When orthorhombic Zr2WO12P2 is calculated with r2SCAN + spin-orbit coupling, the spin-orbit-induced spin splitting in the valence band is 0.00 meV, the linear spin-splitting coefficient for holes is 0.00 eV Å, the conduction band spin-splitting energy is 0.00 meV and the conduction-band spin-splitting coefficient α is 0.00 eV Å. When Ta3P4 [Immm, #71] is calculated with r2SCAN, the volume is 15.5 Å^3/atom. When AgCo2Ti2 [P4/mbm, #127] is calculated with r2SCAN, the reflectivity for light of wavelength 450 nm is 54 %, the reflectivity for light of wavelength 550 nm is 54 %, the reflectivity for light of wavelength 633 nm is 51 % and the reflectivity for light of wavelength 650 nm is 52 %. When Mg4CuO5 [I4/mmm, #139] is calculated with r2SCAN, the formation enthalpy is -2.49 eV per atom. When CuPtTi [Cmcm, #63] is calculated with r2SCAN, the interband ε2 at 3 eV is 22 and the interband ε2 at 5 eV is 9.5. We ran r2SCAN+rVV10 on amorphous Si58Y37Al5 oxynitride with 15% N (remark: a learned potential made the glass) and found that its volumetric mass density is 3.62 g/cm³. We ran r2SCAN+U+rVV10 on V3SBr6Cl [Cm, #8] and found that its conduction-band effective mass is 16.00 m_e. We ran r2SCAN+U on Fr3VCl6·4H2O [Immm, #71] and found that its effective electron mass in the a direction is 7.3 m_e. When a vanadium atom occupying a silicon lattice site in Ba2Si3O8 [P2_1/c, #14] (atomic position 4e: 0.15, 0.18, 0.39) is calculated with HSE06, the (+/0) level relative to the valence band maximum is 2.79 eV, the (+/0) level's depth below the conduction band minimum is 3.51 eV, the (0/−) level relative to the valence band maximum is 4.54 eV and the (0/−) level's depth below the conduction band minimum is 1.76 eV. When In2Ru2Y5 [Cmce, #64] is calculated with r2SCAN, the electric field gradient (EFG) Vzz at ruthenium nuclei is 4.32 ×10²¹ V/m², the EFG asymmetry parameter η at the Ru site is 0.39, the absolute value of the nuclear quadrupole coupling constant of ruthenium is 48.0 MHz, the highest Ru NQR frequency is 14.0 MHz, the electric field gradient (EFG) Vzz at indium nuclei is -9.63 ×10²¹ V/m² and the EFG asymmetry parameter η at the In site is 0.95. When BeZnO2 [I-42d, #122] (temperature: 300, bands: hse06, carriers: electrons, doping: 18) is calculated with perturbation theory (r2SCAN), the ε∞ (AMSET input) is 3.6. We ran BLYP on AuGeAs2 [C2/m, #12] (pressurized to 5 GPa) and found that its softest optical mode frequency at q = 0 (negative if unstable) is 62.49 cm⁻¹. When GaY6Sb2 [P-62m, #189] is calculated with r2SCAN+rVV10, the absolute value of the nuclear quadrupole coupling constant of antimony is 5.40 MHz and the highest Sb NQR frequency is 1.62 MHz. When Y4O4Se3 [Amm2, #38] is calculated with r2SCAN, the electron density-of-states effective mass is 0.82 m_e, the effective conduction band density of states (300 K) is 1.9e+19 cm⁻³, the energy distance from the lowest conduction band to the next is 1.35 eV, the valence-band hole effective mass is 0.65 m_e, the hole DOS mass mdh is 0.94 m_e and the valence-band effective DOS at 300 K is 2.3e+19 cm⁻³. We ran r2SCAN+rVV10 on SnGeSe2 [R3m] and found that its E_above_hull is 84 meV per atom, its cohesive energy is 3.51 eV per atom, its crystal density is 5.46 g/cm³ and its SOC-corrected formation energy is -0.272 eV per atom. When the (100) surface of kukharenkoite-(La) (Ba2LaC3O9F) (terminated by 2 O over O, from the bulk band edges) is calculated with HSE06, the surface ionisation energy is 6.95 eV.